DFT results

NaTi2Cl6 (C2/m, #12) / r²SCAN+U / shear modulus G 13.4 GPa / Young's modulus E 34.3 GPa / Poisson ratio 0.28 / density 2.55 g/cm³ / bulk modulus (K) 23.9 GPa / A^U 0.62